According to r²SCAN with HSE06 band edges, C on O's site in CaB4O7 (Pmn21) (site 4b at 0.23 0.86 0.66, in the growth that favours it most) (remark: further charges may be stable) has a formation energy in the -2 charge state with the Fermi level at the valence band maximum of 12.03 eV.
At the r²SCAN+U level, La4FeGa3O12 (P-1) shows a principal EFG component V_zz at the Fe site of -0.74 ×10²¹ V/m² and an EFG asymmetry (Fe) of 0.27.